When Cu4RhMo in F-43m, no. 216 is calculated with HSE06 hybrid DFT, the electronic density of states near the Fermi level (within about 0.2 eV) is 0.568 states/eV per atom.